Computed values

compound & space group & theory & result \\
\hline
hexagonal Mg₃AuGa₃Ge₂ & P6̄2m & r²SCAN & number of electrons in occupied 4s states per Ge atom 1.5; occupied Ge 4s band center relative to the Fermi level -8.99 eV; number of electrons in occupied 4p states per Ge atom 3.6; occupied Ge 4p band center relative to the Fermi level -3.39 eV \\
tetragonal Cu₆MnWSe₈ & P4̄m2 & r²SCAN & number of electrons in occupied 4p states per Se atom 4.6; occupied Se 4p band center relative to the Fermi level -3.82 eV \\
cubic MgRhBi & F4̄3m & r²SCAN & number of electrons in occupied 4d states per Rh atom 8.7; occupied Rh 4d band center relative to the Fermi level -2.16 eV; number of electrons in occupied 6s states per Bi atom 1.8; occupied Bi 6s band center relative to the Fermi level -11.38 eV; number of electrons in occupied 6p states per Bi atom 3.7; occupied Bi 6p band center relative to the Fermi level -3.34 eV \\
YHf2Ir2 & I4/mmm & r²SCAN & number of electrons in occupied 4d states per Y atom 1.8; occupied Y 4d band center relative to the Fermi level -2.30 eV; number of electrons in occupied 5d states per Hf atom 3.0; occupied Hf 5d band center relative to the Fermi level -2.47 eV; number of electrons in occupied 5d states per Ir atom 7.9; occupied Ir 5d band center relative to the Fermi level -3.19 eV \\
monoclinic Sr₂AgIn₂ & C2/m & r²SCAN & number of electrons in occupied 4d states per Ag atom 9.8; occupied Ag 4d band center relative to the Fermi level -4.86 eV; number of electrons in occupied 5s states per In atom 1.5; occupied In 5s band center relative to the Fermi level -5.33 eV; number of electrons in occupied 5p states per In atom 2.8; occupied In 5p band center relative to the Fermi level -1.48 eV \\
TlPbBiS3 & P21/m & r²SCAN+rVV10 & number of electrons in occupied 6s states per Tl atom 1.9; occupied Tl 6s band center relative to the valence band maximum -4.61 eV; number of electrons in occupied 6p states per Tl atom 1.0; number of electrons in occupied 6s states per Pb atom 1.9; occupied Pb 6s band center relative to the valence band maximum -7.22 eV; number of electrons in occupied 6p states per Pb atom 1.6 \\
triclinic C₁₅H₁₀N₂OS & P1̄ & r²SCAN+rVV10 & number of electrons in occupied 2p states per N atom 3.5; occupied N 2p band center relative to the valence band maximum -3.94 eV; number of electrons in occupied 3p states per S atom 3.7; occupied S 3p band center relative to the valence band maximum -4.03 eV \\
orthorhombic Ac₂PuH₈ & Immm & r²SCAN & number of electrons in occupied 6d states per Ac atom 1.8; occupied Ac 6d band center relative to the valence band maximum -4.54 eV; number of electrons in occupied 5f states per Ac atom 0.4; occupied Ac 5f band center relative to the valence band maximum -3.72 eV; number of electrons in occupied 6d states per Pu atom 1.9; occupied Pu 6d band center relative to the valence band maximum -4.38 eV \\
tetragonal Sc₈InS₄ & I4/m & r²SCAN & number of electrons in occupied 3d states per Sc atom 1.9; occupied Sc 3d band center relative to the Fermi level -1.97 eV; number of electrons in occupied 5s states per In atom 1.3; occupied In 5s band center relative to the Fermi level -5.65 eV; number of electrons in occupied 5p states per In atom 2.7; occupied In 5p band center relative to the Fermi level -1.88 eV \\
tetragonal Ba₂Ag₃In₄Ge & P4̄m2 & r²SCAN & number of electrons in occupied 5p states per Ba atom 6.0; occupied Ba 5p band center relative to the Fermi level -13.81 eV; number of electrons in occupied 4d states per Ag atom 9.8; occupied Ag 4d band center relative to the Fermi level -4.98 eV; number of electrons in occupied 5s states per In atom 1.4; occupied In 5s band center relative to the Fermi level -5.29 eV \\
YSc3C2S2 & P3m1 & r²SCAN & number of electrons in occupied 4d states per Y atom 1.9; number of electrons in occupied 3d states per Sc atom 1.7; number of electrons in occupied 2p states per C atom 3.5; occupied C 2p band center relative to the valence band maximum -1.45 eV; number of electrons in occupied 3p states per S atom 4.8; occupied S 3p band center relative to the valence band maximum -3.65 eV \\
CaRhIrSn2 & P4/nmm & r²SCAN & number of electrons in occupied 5p states per Sn atom 2.8; occupied Sn 5p band center relative to the Fermi level -3.46 eV \\
MgHfPd2Sb2 & I-42d & r²SCAN & number of electrons in occupied 5d states per Hf atom 2.9; occupied Hf 5d band center relative to the valence band maximum -3.27 eV; number of electrons in occupied 4d states per Pd atom 9.3; occupied Pd 4d band center relative to the valence band maximum -4.53 eV; number of electrons in occupied 5s states per Sb atom 1.6; occupied Sb 5s band center relative to the valence band maximum -10.46 eV \\
tetragonal ThAgPO & P4/nmm & r²SCAN & number of electrons in occupied 6d states per Th atom 1.8; occupied Th 6d band center relative to the valence band maximum -4.82 eV; number of electrons in occupied 5f states per Th atom 0.6; occupied Th 5f band center relative to the valence band maximum -3.49 eV; number of electrons in occupied 4d states per Ag atom 9.8; occupied Ag 4d band center relative to the valence band maximum -5.12 eV \\
orthorhombic WMo₅Rh₆ & Cmmm & r²SCAN & number of electrons in occupied 5d states per W atom 4.8; occupied W 5d band center relative to the Fermi level -3.04 eV; number of electrons in occupied 4d states per Mo atom 5.1; occupied Mo 4d band center relative to the Fermi level -2.85 eV; number of electrons in occupied 4d states per Rh atom 8.1; occupied Rh 4d band center relative to the Fermi level -3.26 eV \\
orthorhombic Tl₂Fe₃S₄ & Ibam & r²SCAN & number of electrons in occupied 6s states per Tl atom 1.9; occupied Tl 6s band center relative to the valence band maximum -5.28 eV; number of electrons in occupied 6p states per Tl atom 0.9; number of electrons in occupied 3d states per Fe atom 6.4; occupied Fe 3d band center relative to the valence band maximum -3.28 eV; number of electrons in occupied 3p states per S atom 4.8 \\
C10H12N2O6S2 & P21/c & r²SCAN+rVV10 & number of electrons in occupied 2p states per N atom 3.8; occupied N 2p band center relative to the valence band maximum -8.68 eV; number of electrons in occupied 3p states per S atom 1.5; occupied S 3p band center relative to the valence band maximum -7.16 eV \\
WMo2Te4Se2 & P3m1 & r²SCAN+rVV10 & number of electrons in occupied 5p states per Te atom 4.1; occupied Te 5p band center relative to the valence band maximum -3.23 eV; number of electrons in occupied 4p states per Se atom 4.2; occupied Se 4p band center relative to the valence band maximum -3.81 eV \\
triclinic Tl₃(SeH)₄ & P1̄ & r²SCAN+rVV10 & number of electrons in occupied 6s states per Tl atom 1.8; occupied Tl 6s band center relative to the Fermi level -4.88 eV; number of electrons in occupied 6p states per Tl atom 1.1; number of electrons in occupied 1s states per H atom 0.6; occupied H 1s band center relative to the Fermi level -5.20 eV; number of electrons in occupied 4p states per Se atom 4.4 \\
monoclinic CoTeSe₂ & C2/m & r²SCAN & number of electrons in occupied 4p states per Se atom 4.4; occupied Se 4p band center relative to the Fermi level -4.03 eV \\
monoclinic ordered Mg₀.₅Hg₀.₅Se & P2₁/m & r²SCAN+rVV10 & number of electrons in occupied 5d states per Hg atom 9.9; occupied Hg 5d band center relative to the valence band maximum -6.73 eV; number of electrons in occupied 4p states per Se atom 5.1; occupied Se 4p band center relative to the valence band maximum -2.30 eV \\
KTl3Cr2O8 & P-3m1 & r²SCAN & number of electrons in occupied 3p states per K atom 5.9; occupied K 3p band center relative to the valence band maximum -11.37 eV; number of electrons in occupied 6s states per Tl atom 1.8; occupied Tl 6s band center relative to the valence band maximum -2.49 eV; number of electrons in occupied 6p states per Tl atom 0.5; occupied Tl 6p band center relative to the valence band maximum -2.69 eV \\
monoclinic C₆H₁₂CuN₄OS₂ & Cc & r²SCAN+rVV10 & number of electrons in occupied 2p states per N atom 3.8; occupied N 2p band center relative to the valence band maximum -4.82 eV; number of electrons in occupied 1s states per H atom 0.6; occupied H 1s band center relative to the valence band maximum -5.96 eV; number of electrons in occupied 3p states per S atom 4.3; occupied S 3p band center relative to the valence band maximum -2.06 eV \\
monoclinic Y₃Sc₄ & C2/m & r²SCAN & number of electrons in occupied 4d states per Y atom 2.3; occupied Y 4d band center relative to the Fermi level -1.00 eV; number of electrons in occupied 3d states per Sc atom 1.7; occupied Sc 3d band center relative to the Fermi level -0.83 eV \\
monoclinic Y₆O₅F₈ & P2₁/c & r²SCAN & number of electrons in occupied 4d states per Y atom 1.1; occupied Y 4d band center relative to the valence band maximum -2.98 eV; number of electrons in occupied 2p states per O atom 4.9; occupied O 2p band center relative to the valence band maximum -1.42 eV; number of electrons in occupied 2p states per F atom 5.6; occupied F 2p band center relative to the valence band maximum -4.13 eV \\
K2NF7 & P-1 & r²SCAN & number of electrons in occupied 3p states per K atom 6.0; occupied K 3p band center relative to the valence band maximum -9.28 eV; number of electrons in occupied 2p states per N atom 2.2; occupied N 2p band center relative to the valence band maximum -5.81 eV; number of electrons in occupied 2p states per F atom 5.2; occupied F 2p band center relative to the valence band maximum -1.87 eV \\
SrPtSb-type BaPtAs & - & r²SCAN+rVV10 & number of electrons in occupied 5p states per Ba atom 6.0; occupied Ba 5p band center relative to the Fermi level -13.13 eV; number of electrons in occupied 5d states per Pt atom 9.2; occupied Pt 5d band center relative to the Fermi level -2.88 eV; number of electrons in occupied 4s states per As atom 1.7; occupied As 4s band center relative to the Fermi level -10.85 eV \\
orthorhombic Ba₂RhPtBi₄ & Amm2 & r²SCAN+rVV10 & number of electrons in occupied 6s states per Bi atom 1.8; occupied Bi 6s band center relative to the Fermi level -11.14 eV; number of electrons in occupied 6p states per Bi atom 3.6; occupied Bi 6p band center relative to the Fermi level -2.87 eV \\
hexagonal MgHf₅ & P6̄2m & r²SCAN & number of electrons in occupied 5d states per Hf atom 3.1; occupied Hf 5d band center relative to the Fermi level -1.41 eV \\
tetragonal LaMg₂Zn₄ & I4/mmm & r²SCAN & number of electrons in occupied 5d states per La atom 3.2; occupied La 5d band center relative to the Fermi level -2.48 eV; number of electrons in occupied 4f states per La atom 0.2; occupied La 4f band center relative to the Fermi level -1.55 eV; number of electrons in occupied 3d states per Zn atom 10; occupied Zn 3d band center relative to the Fermi level -7.76 eV \\
monoclinic C₁₂H₂₄Br₂CaN₆O₇ & C2 & r²SCAN+rVV10 & number of electrons in occupied 2p states per C atom 2.6; occupied C 2p band center relative to the valence band maximum -5.35 eV; number of electrons in occupied 2p states per O atom 4.9; occupied O 2p band center relative to the valence band maximum -3.69 eV; number of electrons in occupied 2p states per N atom 3.7; occupied N 2p band center relative to the valence band maximum -5.87 eV \\
Na2Ba3Cr4F20 & P21/c & r²SCAN+U & number of electrons in occupied 5p states per Ba atom 6.0; occupied Ba 5p band center relative to the valence band maximum -10.35 eV; number of electrons in occupied 3d states per Cr atom 3.9; occupied Cr 3d band center relative to the valence band maximum -2.11 eV; number of electrons in occupied 2p states per F atom 5.7; occupied F 2p band center relative to the valence band maximum -3.59 eV \\